crystal  space group  method  remark  result
CdZnSeTe  R3m  PET-OMat-S (machine-learned potential)  -  conventional cell volume (hexagonal axes) 356.5 Å³; number of formula units Z 3
K6OS2  P-3m1  AM05  -  unit cell volume (9 atoms) 243.0 Å³
LiBeP  R-3m  PBEsol+D3(BJ)  -  volume of the conventional unit cell (hexagonal axes) 229.0 Å³; number of atoms in the cell 18; volume per atom 12.72 Å³
LaSeI  Pnma  r2SCAN meta-GGA  doubtful: the result may have an error that comes from the set-up or the analysis  unit cell volume (12 atoms) 509.2 Å³
SnSb2Te4  R-3m  rev-vdW-DF2  -  cell volume (hexagonal axes) 685.7 Å³; number of formula units Z 3
hP12-WB2  -  PET-MAD-S 1.6 (machine-learned potential)  -  volume of the unit cell 109.4 Å³; number of formula units Z 4
MgCdZn2O4  Amm2  PET-OMat-S (machine-learned potential)  -  unit cell volume 224.6 Å³; number of formula units Z 2
Sc2Ni3Sn2  Cm  BEEF-vdW  -  cell volume (Z = 2) 242.2 Å³
Rb2MnGeCl6  Fm-3m  r2SCAN meta-GGA  -  cell volume 1088 Å³; number of formula units Z 4; volume per atom 27.20 Å³
LiPb  Pmmn  r2SCAN meta-GGA  -  unit cell volume 95.04 Å³; number of formula units Z 2
Ga2In2PAs3  Cm  DFT (PBEsol)  -  conventional cell volume 395.9 Å³; number of formula units Z 2
ordered PbHf0.5Zr0.5F6  C222  PET-MAD-S 1.6 (machine-learned potential)  -  volume of the unit cell (32 atoms) 449.7 Å³